DFT results

## IrCu (P4/mmm)
PBEsol results
volume of the unit cell (2 atoms): 25.83 Å³
volume per atom: 12.91 Å³

## CsSnI3 (Pnma)
r2SCANh results
remark: it relaxed far from the starting structure
unit-cell volume (20 atoms): 942.4 Å³
volume per atom: 47.12 Å³

## Zr3Cu3Zn14 (Im-3)
r2SCAN results
cell volume V (160 atoms): 2440 Å³

## cubic HgTe (#216)
AM05 results
unit cell volume (8 atoms): 280.3 Å³